At the r²SCAN level, SrSc(BO$_3$)$_2$ in R$\bar{3}$ shows a magnitude of C$_Q$(Sc) of 4.60 MHz, a highest nuclear quadrupole resonance frequency of scandium of 0.986 MHz, a main component V$_{zz}$ of the EFG tensor at B of 2.72 ×10²¹ V/m², a B quadrupolar asymmetry parameter η$_Q$ of 0.00, a magnitude of C$_Q$(B) of 2.67 MHz and a highest nuclear quadrupole resonance frequency of boron of 1.33 MHz.

According to r2SCAN+rVV10, C$_{31}$H$_{41}$ClCuN$_5$O in P1 has a magnitude of C$_Q$(O) of 9.19 MHz, a highest nuclear quadrupole resonance frequency of oxygen of 2.73 MHz, a main component V$_{zz}$ of the EFG tensor at Cl of 8.05 ×10²¹ V/m², a Cl quadrupolar asymmetry parameter η$_Q$ of 0.34, a magnitude of C$_Q$(Cl) of 15.9 MHz and a highest nuclear quadrupole resonance frequency of chlorine of 8.10 MHz.

At the r²SCAN level, CaRuRhGe$_2$ in I$\bar{4}$m2 shows a magnitude of C$_Q$(Ge) of 31.6 MHz and a highest nuclear quadrupole resonance frequency of germanium of 5.07 MHz.

At the r²SCAN level, K$_3$ScGe$_2$O$_7$ in P6$_3$/mmc shows a magnitude of C$_Q$(Ge) of 35.3 MHz and a highest nuclear quadrupole resonance frequency of germanium of 5.89 MHz.

At the r2SCAN+rVV10 level, Sr$_2$CaPd$_4$Bi$_3$ in P$\bar{4}$m2 shows a magnitude of C$_Q$(Ca) of 2.95 MHz and a highest nuclear quadrupole resonance frequency of calcium of 0.632 MHz.

At the r²SCAN level, InCrSeF2 in P4/mmm shows a magnitude of C$_Q$(Cr) of 13.7 MHz, a highest nuclear quadrupole resonance frequency of chromium of 6.84 MHz, a main component V$_{zz}$ of the EFG tensor at Se of -9.18 ×10²¹ V/m², a Se quadrupolar asymmetry parameter η$_Q$ of 0.00, a main component V$_{zz}$ of the EFG tensor at F of 11.4 ×10²¹ V/m² and a F quadrupolar asymmetry parameter η$_Q$ of 0.04.

According to r2SCAN+U, KNaFeO$_3$ in C2/c has a magnitude of C$_Q$(Na) of 2.45 MHz, a highest nuclear quadrupole resonance frequency of sodium of 1.25 MHz, a main component V$_{zz}$ of the EFG tensor at Fe of -4.07 ×10²¹ V/m² and a Fe quadrupolar asymmetry parameter η$_Q$ of 0.77.

At the r²SCAN level, LaIrPdSi$_2$ in I$\bar{4}$m2 shows a magnitude of C$_Q$(Pd) of 28.2 MHz, a highest nuclear quadrupole resonance frequency of palladium of 8.46 MHz and a Si quadrupolar asymmetry parameter η$_Q$ of 0.98.

At the r²SCAN level, SrPtAl in Pnma shows a magnitude of C$_Q$(Al) of 5.25 MHz and a highest nuclear quadrupole resonance frequency of aluminum of 1.48 MHz.

At the r2SCAN+rVV10 level, Cs$_2$NaBi in Cmcm shows a magnitude of C$_Q$(Na) of 7.56 MHz, a highest nuclear quadrupole resonance frequency of sodium of 3.78 MHz, a main component V$_{zz}$ of the EFG tensor at Bi of 10.6 ×10²¹ V/m², a Bi quadrupolar asymmetry parameter η$_Q$ of 0.63, a magnitude of C$_Q$(Bi) of 108 MHz and a highest nuclear quadrupole resonance frequency of bismuth of 17.4 MHz.

According to r2SCAN+U, GaCrCl$_2$F in P4/mmm has a magnitude of C$_Q$(Cr) of 22.1 MHz, a highest nuclear quadrupole resonance frequency of chromium of 11.1 MHz, a main component V$_{zz}$ of the EFG tensor at Cl of 6.35 ×10²¹ V/m², a Cl quadrupolar asymmetry parameter η$_Q$ of 0.64, a magnitude of C$_Q$(Cl) of 12.5 MHz and a highest nuclear quadrupole resonance frequency of chlorine of 6.69 MHz.

According to r2SCAN+U, KBaUBr$_6$ in P$\bar{3}$1c has a magnitude of C$_Q$(Ba) of 25.9 MHz, a highest nuclear quadrupole resonance frequency of barium of 13.0 MHz, a main component V$_{zz}$ of the EFG tensor at Br of -7.24 ×10²¹ V/m², a Br quadrupolar asymmetry parameter η$_Q$ of 0.78, a magnitude of C$_Q$(Br) of 54.0 MHz and a highest nuclear quadrupole resonance frequency of bromine of 29.6 MHz.

At the r²SCAN level, NaPrO2 in I41/amd shows a magnitude of C$_Q$(O) of 1.15 MHz and a highest nuclear quadrupole resonance frequency of oxygen of 0.314 MHz.

At the r²SCAN level, Ti$_6$InGa in Pm$\bar{3}$ shows a magnitude of C$_Q$(In) of 2.89 MHz, a highest nuclear quadrupole resonance frequency of indium of 0.466 MHz, a main component V$_{zz}$ of the EFG tensor at Ga of 0.18 ×10²¹ V/m², a Ga quadrupolar asymmetry parameter η$_Q$ of 0.85, a magnitude of C$_Q$(Ga) of 0.743 MHz and a highest nuclear quadrupole resonance frequency of gallium of 0.414 MHz.

At the r²SCAN level, Ta$_5$Ni$_4$As$_4$ in I4/m shows a magnitude of C$_Q$(As) of 25.6 MHz and a highest nuclear quadrupole resonance frequency of arsenic of 13.6 MHz.

At the r²SCAN level, Y$_2$PdCuAl$_4$ in Amm2 shows a magnitude of C$_Q$(Cu) of 13.9 MHz and a highest nuclear quadrupole resonance frequency of copper of 7.08 MHz.